Within r2SCAN, Al3 Ca1 Fe2 (Cmcm, orthorhombic) is found to have a field gradient Vzz (Ca) of -2.91 ×10²¹ V/m², a field gradient's asymmetry (Ca) of 0.17, a quadrupole coupling size (Ca) of 2.87 MHz, a highest NQR line (Ca) of 0.613 MHz, a field gradient Vzz (Fe) of -6.60 ×10²¹ V/m² and a field gradient's asymmetry (Fe) of 0.55.
Cd3 F12 Rb2 Zn1 (R3̄m, rhombohedral) was studied in r2SCAN, where its field gradient Vzz (Zn) equals -0.25 ×10²¹ V/m², its field gradient's asymmetry (Zn) equals 0.00, its quadrupole coupling size (Zn) equals 0.740 MHz and its highest NQR line (Zn) equals 0.222 MHz.
Within r2SCAN, Ga1 Nb1 V1 (Imma, orthorhombic) is found to have a field gradient Vzz (Nb) of -2.15 ×10²¹ V/m², a field gradient's asymmetry (Nb) of 0.46, a quadrupole coupling size (Nb) of 16.7 MHz, a highest NQR line (Nb) of 2.73 MHz, a field gradient Vzz (V) of 1.78 ×10²¹ V/m² and a field gradient's asymmetry (V) of 0.19.
Fe2CoAl (Immm) was studied in r2SCAN, where its field gradient Vzz (Al) equals 0.92 ×10²¹ V/m², its field gradient's asymmetry (Al) equals 0.62, its quadrupole coupling size (Al) equals 3.27 MHz and its highest NQR line (Al) equals 0.920 MHz.
Within r2SCAN, Mg2Al3TiS8 (R-3m) is found to have a field gradient Vzz (Mg) of 0.189 ×10²¹ V/m², a field gradient's asymmetry (Mg) of 0.20, a quadrupole coupling size (Mg) of 0.908 MHz, a highest NQR line (Mg) of 0.270 MHz, a field gradient Vzz (Al) of -0.44 ×10²¹ V/m² and a field gradient's asymmetry (Al) of 0.84.
Ca6 Ir1 Sr2 (Fm3̄m, cubic) was studied in r2SCAN, where its field gradient Vzz (Sr) equals 0.00 ×10²¹ V/m², its field gradient Vzz (Ca) equals -2.32 ×10²¹ V/m², its field gradient's asymmetry (Ca) equals 0.00, its quadrupole coupling size (Ca) equals 2.29 MHz, its highest NQR line (Ca) equals 0.490 MHz and its field gradient Vzz (Ir) equals 0.00 ×10²¹ V/m².
Mo3 Nb2 W2 (C2/m, monoclinic) was studied in r2SCAN, where its field gradient Vzz (Nb) equals 2.23 ×10²¹ V/m², its field gradient's asymmetry (Nb) equals 0.53, its quadrupole coupling size (Nb) equals 17.3 MHz, its highest NQR line (Nb) equals 2.81 MHz, its field gradient Vzz (W) equals -2.61 ×10²¹ V/m² and its field gradient's asymmetry (W) equals 0.28.
Within r²SCAN+rVV10, Br2 Cl1 Sc2 (C2/m, monoclinic) is found to have a field gradient Vzz (Cl) of -1.47 ×10²¹ V/m², a field gradient's asymmetry (Cl) of 0.60, a quadrupole coupling size (Cl) of 2.91 MHz and a highest NQR line (Cl) of 1.54 MHz.
Within r2SCAN, Ga1 In3 Y4 (P4/mmm, tetragonal) is found to have a field gradient Vzz (Ga) of 0.68 ×10²¹ V/m², a field gradient's asymmetry (Ga) of 0.00, a quadrupole coupling size (Ga) of 2.80 MHz and a highest NQR line (Ga) of 1.40 MHz.
Ba1 Ge2 Zn2 (P4/nmm, tetragonal) was studied in r2SCAN, where its field gradient Vzz (Ba) equals 3.69 ×10²¹ V/m², its field gradient's asymmetry (Ba) equals 0.00, its quadrupole coupling size (Ba) equals 21.0 MHz and its highest NQR line (Ba) equals 10.5 MHz.
Within r2SCAN, BeMnGa4Se8 (P-4) is found to have a field gradient Vzz (Be) of 0.068 ×10²¹ V/m², a field gradient's asymmetry (Be) of 0.00, a quadrupole coupling size (Be) of 0.087 MHz, a highest NQR line (Be) of 0.043 MHz, a field gradient Vzz (Mn) of -0.176 ×10²¹ V/m² and a field gradient's asymmetry (Mn) of 0.05.
Within r2SCAN, Ca6 In3 Pd1 (P2₁/m, monoclinic) is found to have a field gradient Vzz (Pd) of 2.96 ×10²¹ V/m², a field gradient's asymmetry (Pd) of 0.98, a quadrupole coupling size (Pd) of 47.2 MHz and a highest NQR line (Pd) of 12.5 MHz.